First-principles data

r2SCAN+U run on CuMnAu2O6 in C2/c finished: E_hull = 126 meV per atom, ρ = 8.76 g/cm^3, E_form (SOC) = -0.734 eV atom⁻¹
DFT-PBEsol run on Ga₂GdIr₂ in No. 139, uniaxial strain ∥ [001]: -2% finished: magnetization M = 1.43 μ_B/atom
r2SCAN+rVV10 run on S₄SnSr₃ in No. 25, 119Sn Mössbauer spectroscopy finished: Sn isomer shift δ (vs. CaSnO₃ or SnO₂) = 3.73 mm/s, QS(Sn) = -0.57 mm/s, Vzz at the Sn nucleus = 6.62 ×10²¹ V/m², EFG asymmetry (Sn) = 0.42
DFT-r2SCAN run on CuF₁₁Hf₂ in No. 15 finished: splitting between the top valence band and the next same-spin band = 0.00 eV, E_VBM − E_VBM(opposite spin) = 0.03 eV